- BaMgCu2 (R-3m, #166): r2SCAN CIELAB lightness L* 83, redness (a*) -1, b* value 18, chroma C* 18
- Co4Zn3 (I4/mmm): r2SCAN CIELAB lightness L* 85, redness (a*) -1, b* value 10, chroma C* 10